Simulation summary

TaMoSb in P4/nmm | r²SCAN+rVV10 | electrons per atom (filled shells, Sb 5p) 3.2 | band centre from the Fermi level (filled shells, Sb 5p) -3.41 eV